## periclase (MgO), Li dopant on a Mg site paired with a B dopant on a Mg site (Li_Mg–B_Mg)
HSE06 hybrid DFT results
(+/0) defect level above the top of the valence band: 0.26 eV
(+/0) defect level below the bottom of the conduction band: 6.28 eV
(0/-) defect level above the top of the valence band: 6.37 eV
(0/-) defect level below the bottom of the conduction band: 0.17 eV

## hexagonal La2O3 (space group P-3m1), Hf on La's site next to Sr on La's site
r2SCAN meta-GGA results
(+/0) defect level above the top of the valence band: 0.13 eV
(0/-) defect level above the top of the valence band: 4.07 eV
(-/2-) defect level above the top of the valence band: 4.21 eV